C8H20N2NiO6 in P21/c
functional: r2SCAN+rVV10
E_VBM − E_VBM(opposite spin): 0.62 eV
energy of the other spin channel's band edge above the conduction band minimum: 1.16 eV

tetragonal UAcLi2F8 in No. 82
functional: r2SCAN+U
E_VBM − E_VBM(opposite spin): 5.70 eV
energy of the other spin channel's band edge above the conduction band minimum: 0.18 eV

tetragonal MnMg30BaO32 in No. 123
functional: r2SCAN+U
E_VBM − E_VBM(opposite spin): 1.67 eV
energy of the other spin channel's band edge above the conduction band minimum: 0.06 eV

monoclinic CeTlP2S7 in No. 14
functional: r2SCAN+rVV10
E_VBM − E_VBM(opposite spin): 1.30 eV
energy of the other spin channel's band edge above the conduction band minimum: 0.46 eV

rhombohedral CeLi2KI6 in No. 146
functional: r2SCAN+U
E_VBM − E_VBM(opposite spin): 0.45 eV
energy of the other spin channel's band edge above the conduction band minimum: 0.88 eV

orthorhombic NpO5I in No. 33
functional: r²SCAN
E_VBM − E_VBM(opposite spin): 1.48 eV
energy of the other spin channel's band edge above the conduction band minimum: 0.26 eV

triclinic CaV4O20P4 in No. 2
functional: r2SCAN+U
E_VBM − E_VBM(opposite spin): 0.73 eV
energy of the other spin channel's band edge above the conduction band minimum: 0.12 eV

orthorhombic RhPd2Cs2S4 in No. 69
functional: r2SCAN+rVV10
E_VBM − E_VBM(opposite spin): 0.37 eV
energy of the other spin channel's band edge above the conduction band minimum: 0.69 eV